Computed values

Hf3Tc4W2Zn [P4mm] / DFT (r2SCAN) / unit cell volume (Z = 2) 327.6 Å³
SmNiSb [P63/mmc] / DFT (r2SCAN) / volume of the unit cell (6 atoms) 132.1 Å³
β′-AgZn [Pm-3m] / DFT (PBEsol) / volume of the unit cell 30.20 Å³ / number of atoms in the cell 2 / volume per atom 15.10 Å³
Al2GaP4Sc [P1] / GFN1-xTB (tight binding) / cell volume 171.3 Å³ / number of atoms in the cell 8
Cl2SiY2 [P63mc] / r²SCAN+rVV10 / unit cell volume 261.1 Å³ / number of atoms in the cell 10
GeSi4Sn [Cm] / DFT (r2SCAN) / volume of the unit cell (Z = 2) 272.9 Å³ / volume per atom 22.74 Å³
AlGa2InO6 [R3] / SevenNet-l3i5 (machine-learned potential) / unit cell volume (hexagonal axes, 30 atoms) 312.1 Å³
CaK2O4Zn2 [C2/m] / DFT (r2SCAN) / unit cell volume (18 atoms) 275.8 Å³
BeZnTe2 [Pmn21] / r²SCAN+SOC / volume of the unit cell 203.9 Å³ / number of atoms in the cell 8
Al3CoNiRu [P4mm] / r²SCAN+rVV10 / cell volume (6 atoms) 72.62 Å³
BBaIr [P63/mmc] / DFT (r2SCAN) / unit-cell volume (6 atoms) 120.2 Å³
O16ReVW2Zr2 [P-1] / r²SCAN+rVV10 / unit cell volume (44 atoms) 549.6 Å³
GeMg2O6Sn [R3] / DFT (PBEsol) / conventional cell volume (hexagonal axes) 315.8 Å³ / number of formula units Z 3 / volume per atom 10.53 Å³
PdS2 [I41/amd] / SevenNet-l3i5 (machine-learned potential) / unit cell volume (Z = 4) 261.2 Å³
As2Ga2In2PSb [Pm] / PET-OMat-S (machine-learned potential) / conventional cell volume (8 atoms) 219.1 Å³ / volume per atom 27.39 Å³
S5Sn4 [I4/m] / DFT (r2SCAN) / cell volume V 441.0 Å³ / number of formula units Z 2
H6Mg2Pb [P4/mmm] / AM05+SOC / volume of the unit cell 114.1 Å³ / number of formula units Z 1
AgCuGa2STe3 [Cm] / DFT-LDA / volume of the unit cell 400.5 Å³ / number of atoms in the cell 16 / volume per atom 25.03 Å³
InTiAs2 [P3m1] / DFT (PBE) / unit cell volume (4 atoms) 108.2 Å³
O4Ti2Zn [Cmcm] / DFT (PBEsol) / unit cell volume (Z = 4) 271.8 Å³ / volume per atom 9.708 Å³
Pb3Te2Br2 [C2/m] / DFT (PBEsol) / volume of the unit cell (14 atoms) 508.1 Å³
Be2SeTe [Pmm2] / r²SCAN+rVV10 / unit cell volume 235.9 Å³ / number of formula units Z 3
YInN2 [Cmcm] / DFT (r2SCAN) / cell volume V (Z = 4) 235.7 Å³
In2O7P2 [P21/c] / DFT (r2SCAN) / cell volume (44 atoms) 645.9 Å³ / volume per atom 14.68 Å³